Computed values

compound	theory	remark	Allen-Feldman thermal conductivity at 300 K [W/(m K)]	thermal diffusivity at 300 K [mm²/s]
amorphous Al0.65Si0.35O1.218N0.305	r2SCAN+rVV10	a learned potential made the glass; this method failed its lab check; its conductivities tend to be low	1.31	0.576